With DFT (r2SCAN), we obtain for orthorhombic Sr2Pd3As3 (space group Immm, orthorhombic) a clean-limit λL (r2SCAN, SOC-corrected where applicable) of 72 nm, a clean-limit coherence length (r2SCAN, with any SOC correction) of 1321 nm, a product λ⟨ω²⟩ of EPC constant and mean square phonon frequency in r2SCAN, with any SOC correction of 85 meV² and an ω_log of 10.9 meV.